Simulation summary

- Mg3ZnAl12 (space group P4/mmm): r²SCAN width of the energy range where the principal components of Re ε differ in sign 0.00 eV, average interband dielectric loss factor ε″ over the 800–2500 nm band 64
- AlPt$_{2}$Y$_{2}$ (space group #15): r²SCAN width of the energy range where the principal components of Re ε differ in sign 0.00 eV, average interband dielectric loss factor ε″ over the 800–2500 nm band 39
- Zn$_{3}$AgIr$_{2}$ (space group #65): r²SCAN width of the energy range where the principal components of Re ε differ in sign 0.00 eV, average interband dielectric loss factor ε″ over the 800–2500 nm band 25
- Al$_{3}$TiHf$_{2}$ (space group #194): r²SCAN width of the energy range where the principal components of Re ε differ in sign 0.00 eV, average interband dielectric loss factor ε″ over the 800–2500 nm band 40
- Sn$_{2}$AuRhLa (space group #129): r²SCAN width of the energy range where the principal components of Re ε differ in sign 0.00 eV, average interband dielectric loss factor ε″ over the 800–2500 nm band 28
- SnNiPt$_{2}$ (space group #139): r²SCAN width of the energy range where the principal components of Re ε differ in sign 0.00 eV, average interband dielectric loss factor ε″ over the 800–2500 nm band 43
- SnGaPd$_{4}$Mg$_{2}$ (space group #166): r²SCAN width of the energy range where the principal components of Re ε differ in sign 0.00 eV, average interband dielectric loss factor ε″ over the 800–2500 nm band 28
- In$_{3}$ZnLa (space group #107): r²SCAN width of the energy range where the principal components of Re ε differ in sign 0.00 eV, average interband dielectric loss factor ε″ over the 800–2500 nm band 47
- InAg$_{3}$Sr$_{4}$ (space group #25): r²SCAN width of the energy range where the principal components of Re ε differ in sign 0.00 eV, average interband dielectric loss factor ε″ over the 800–2500 nm band 33
- BaSr2CaAg (space group P4/mmm): r²SCAN width of the energy range where the principal components of Re ε differ in sign 0.00 eV, average interband dielectric loss factor ε″ over the 800–2500 nm band 26
- Sn$_{3}$Au$_{8}$ (space group #12): r²SCAN width of the energy range where the principal components of Re ε differ in sign 0.00 eV, average interband dielectric loss factor ε″ over the 800–2500 nm band 55
- GaTa$_{2}$Hf (space group #63): r²SCAN width of the energy range where the principal components of Re ε differ in sign 0.00 eV, average interband dielectric loss factor ε″ over the 800–2500 nm band 39